Bi2ClF5 [Immm]
functional: DFT (r2SCAN)
energy above hull: 17 meV/atom
cohesive energy: 3.63 eV/atom
density: 7.15 g/cm³
formation energy with spin-orbit coupling: -2.199 eV/atom

Rb5NdO4 [Pmmn]
functional: r2SCAN+rVV10
remark: 4f levels left out
energy above hull: 28 meV/atom
density: 4.15 g/cm³

cubic ordered Cs$_{0.25}$Rb$_{0.75}$Br [#221]
functional: r2SCAN+rVV10
energy above hull: 24 meV/atom
cohesive energy: 3.13 eV/atom
density: 3.49 g/cm³

rhombohedral ScRb$_{2}$IO$_{6}$ [#166]
functional: DFT (r2SCAN)
energy above hull: 15 meV/atom
cohesive energy: 4.16 eV/atom
density: 4.94 g/cm³
formation energy with spin-orbit coupling: -1.765 eV/atom

monoclinic SnBaCl$_{6}$ [#9]
functional: r2SCAN+rVV10
energy above hull: 36 meV/atom
cohesive energy: 3.57 eV/atom
density: 3.28 g/cm³
formation energy with spin-orbit coupling: -1.877 eV/atom

CrP4O12 [C2/c]
functional: r2SCAN+U
energy above hull: 74 meV/atom
density: 2.82 g/cm³

tetragonal NpK$_{2}$I$_{2}$Cl$_{4}$ [#139]
functional: r2SCAN+U
energy above hull: 83 meV/atom
density: 3.63 g/cm³

monoclinic Tb$_{3}$Si$_{2}$O$_{6}$Cl$_{5}$ [#12]
functional: DFT (r2SCAN)
remark: 4f levels left out
energy above hull: 0.0 meV/atom
density: 4.27 g/cm³

orthorhombic OsK$_{3}$N$_{3}$ [#63]
functional: DFT (r2SCAN)
energy above hull: 0.0 meV/atom
cohesive energy: 3.87 eV/atom
density: 3.82 g/cm³
formation energy with spin-orbit coupling: -0.288 eV/atom

tetragonal Li$_{2}$BeH$_{4}$ (lithium tetrahydridoberyllate) [#121]
functional: DFT (r2SCAN)
energy above hull: 12 meV/atom
cohesive energy: 2.67 eV/atom
density: 0.68 g/cm³

triclinic CdNiTe$_{2}$O$_{6}$ [#1]
functional: r2SCAN+U
energy above hull: 96 meV/atom
density: 6.30 g/cm³
formation energy with spin-orbit coupling: -1.169 eV/atom

orthorhombic YScO$_{3}$ (yttrium orthoscandate) [#62]
functional: DFT (r2SCAN)
energy above hull: 15 meV/atom
cohesive energy: 7.19 eV/atom
density: 4.93 g/cm³
measured: density = 4.931 g/cm³ (perovskite, from unit-cell volume)

orthorhombic FeCoS$_{2}$ [#39]
functional: r2SCAN+rVV10
energy above hull: 65 meV/atom
cohesive energy: 4.48 eV/atom
density: 4.20 g/cm³

rhombohedral UY$_{3}$K$_{4}$Se$_{8}$ [#166]
functional: r2SCAN+rVV10
energy above hull: 6 meV/atom
cohesive energy: 4.72 eV/atom
density: 4.63 g/cm³
formation energy with spin-orbit coupling: -1.938 eV/atom

rhombohedral CrSc$_{3}$Na$_{4}$O$_{8}$ [#166]
functional: r2SCAN+U
energy above hull: 18 meV/atom
density: 3.75 g/cm³

monoclinic HgKRbCl$_{4}$ [#11]
functional: r2SCAN+rVV10
energy above hull: 42 meV/atom
cohesive energy: 2.77 eV/atom
density: 3.58 g/cm³
formation energy with spin-orbit coupling: -1.666 eV/atom